{"formula": "Ba3V0.5As1.5O8", "sg": "R-3m", "case": "random alloy", "xc": "DFT-HSE06", "calculated E_g^SOC [eV]": 5.67}
{"formula": "monoclinic MgP4", "sg": "P21/c, no. 14", "case": "(100) surface", "xc": "DFT-r2SCAN", "surface ionization energy [eV]": 4.20}